Ca₂Pd₄ZnGe₃ [P4̄m2, No. 115] was studied in r2SCAN, where its volume of the unit cell (10 atoms) equals 186.7 Å³.
Cs₂PdBr₄ [I4/mmm, No. 139] was studied in PET-OMAD-S (machine-learned potential), where its conventional cell volume (Z = 2) equals 572.2 Å³.
Within r2SCAN, ScMgIr₄ [F4̄3m, No. 216] is found to have a cell volume (Z = 4) of 394.8 Å³ and a volume per atom of 16.45 Å³.
Within PBE+D3(BJ), TaTe₂ [P6₃/mmc, No. 194] is found to have a unit cell volume (6 atoms) of 154.7 Å³.
Within rev-vdW-DF2, Al₃Sc₆In₂GaN₁₂ [P1̄, No. 2] is found to have a unit cell volume (Z = 1) of 260.0 Å³.
CsCdFe₂Cl₈ [P1̄, No. 2] was studied in r²SCAN+U+rVV10, where its volume of the unit cell equals 642.5 Å³, its number of formula units Z equals 2 and its volume per atom equals 26.77 Å³.
Within optB86b-vdW, Li₂SiO₃ [Cmc2₁, No. 36] is found to have a volume of the unit cell (24 atoms) of 237.6 Å³ and a volume per atom of 9.900 Å³.
GeZrN₂ [P6̄m2, No. 187] was studied in PBEsol, where its unit cell volume (4 atoms) equals 49.69 Å³ and its volume per atom equals 12.42 Å³.